SrV3O7 (Pnma) by r2SCAN+U shifted to the HSE06 gap => refractive index at 589 nm (along a) 2.10, refractive index at 589 nm (along b) 1.91, refractive index at 589 nm (along c) 1.86
C₈H₈F₄I₂N₂ (P2₁/c) by r2SCAN+rVV10 shifted to the HSE06 gap => refractive index at 589 nm (along b) 1.60, refractive index at 589 nm (at 55° from a) 1.61, refractive index at 589 nm (at 27° from c) 1.95
RbScGa2Cl6 (R3) by r2SCAN+rVV10 shifted to the HSE06 gap => refractive index at 589 nm (across c) 1.95, refractive index at 589 nm (along c) 1.91
Ag₃Br₂Cl₄ (C2/m) by r2SCAN+rVV10 shifted to the HSE06 gap => refractive index at 589 nm (along b) 1.29, refractive index at 589 nm (at 22° from a) 1.89, refractive index at 589 nm (at 41° from c) 2.42
C₁₄H₁₂Cl₃N₅Os (C2/c) by r2SCAN+rVV10 shifted to the HSE06 gap => refractive index at 589 nm (along b) 1.90, refractive index at 589 nm (at 25° from c) 1.94, refractive index at 589 nm (at 12° from a) 2.18
LaTaN₃ (C2/m) by r2SCAN shifted to the HSE06 gap => refractive index at 589 nm (along b) 2.71, refractive index at 589 nm (at 42° from c) 2.76, refractive index at 589 nm (at 25° from a) 3.20
Rb₃BaBi(P₂O₇)₂ (P2₁) by r2SCAN shifted to the HSE06 gap with spin–orbit coupling => refractive index at 589 nm (at 29° from c) 1.66, refractive index at 589 nm (along b) 1.66, refractive index at 589 nm (at 45° from a) 1.68
Cs₃NaCr₂Cl₉ (P3̄m1) by r2SCAN+U+rVV10 shifted to the HSE06 gap => refractive index at 589 nm (across c) 1.59, refractive index at 589 nm (along c) 1.54
C₁₀H₈N₂O₅ (Ima2) by r2SCAN+rVV10 shifted to the HSE06 gap => refractive index at 589 nm (along a) 1.50, refractive index at 589 nm (along b) 2.07, refractive index at 589 nm (along c) 2.11
LiCuZrS₃ (P2₁/m) by r2SCAN shifted to the HSE06 gap => refractive index at 589 nm (perpendicular to the bc plane) 3.07, refractive index at 589 nm (along b) 3.31, refractive index at 589 nm (along c) 3.79
Tl₂CuI₃ (Pnnm) by r2SCAN shifted to the HSE06 gap with spin–orbit coupling => refractive index at 589 nm (along a) 2.80, refractive index at 589 nm (along b) 2.72, refractive index at 589 nm (along c) 2.71
Ba3ScSb3 (P21/c) by r2SCAN+rVV10 shifted to the HSE06 gap => refractive index at 589 nm (along b) 3.28, refractive index at 589 nm (at 49° from c) 3.33, refractive index at 589 nm (at 40° from a) 3.69
AsCl₅ (Pmmn) by r2SCAN+rVV10 shifted to the HSE06 gap => refractive index at 589 nm (along a) 1.88, refractive index at 589 nm (along b) 2.01, refractive index at 589 nm (along c) 1.91
Cs5AgSb2 (R-3m) by r2SCAN+rVV10 shifted to the HSE06 gap => refractive index at 589 nm (across c) 3.17, refractive index at 589 nm (along c) 3.85
Ta₂Pd (P4/nmm) by r2SCAN (remark: doubtful: two programs disagree under PBEsol) => refractive index at 589 nm 3.784, extinction coefficient at 193 nm 2.856
Tl2TeBr2Cl4 (I4/m) by r2SCAN+rVV10 shifted to the HSE06 gap => refractive index at 589 nm (across c) 2.38, refractive index at 589 nm (along c) 2.59
PaTiI₆ (P3̄1m) by r2SCAN+U+rVV10 shifted to the HSE06 gap => refractive index at 589 nm (across c) 2.15, refractive index at 589 nm (along c) 2.78
Na₂Cd₂IrO₆ (C2/m) by r2SCAN shifted to the HSE06 gap => refractive index at 589 nm (along b) 3.44, refractive index at 589 nm (at 4° from c) 2.66, refractive index at 589 nm (nearly perpendicular to the bc plane) 4.18
hexagonal YbMnO₃ (P6₃cm) by r2SCAN+U shifted to the HSE06 gap => refractive index at 589 nm (across c) 2.18, refractive index at 589 nm (along c) 2.27
Tl₂CuI₂F₂ (P1̄) by r2SCAN+rVV10 shifted to the HSE06 gap => refractive index at 589 nm (at 42° from b) 2.33, refractive index at 589 nm (at 50° from a) 2.55, refractive index at 589 nm (at 38° from c) 3.77
Nb₄P₂S₂₁ (C2) by r2SCAN+rVV10 shifted to the HSE06 gap => refractive index at 589 nm (perpendicular to the bc plane) 2.58, refractive index at 589 nm (along b) 2.61, refractive index at 589 nm (along c) 2.86
BaNi(CO₃)₂ (R3̄) by r2SCAN+U shifted to the HSE06 gap => refractive index at 589 nm (across c) 1.79, refractive index at 589 nm (along c) 1.60
CoCd₄Po₅ (I4̄) by r2SCAN+rVV10 shifted to the HSE06 gap => refractive index at 589 nm (across c) 3.15, refractive index at 589 nm (along c) 3.17
BaCoPuO6 (P-31c) by r2SCAN+U shifted to the HSE06 gap => refractive index at 589 nm (across c) 2.48, refractive index at 589 nm (along c) 2.22